Computed values

Within HSE06 hybrid DFT, Cd1 Na2 O2 in P2_1/c, No. 14 is found to have a calculated band gap of 2.27 eV.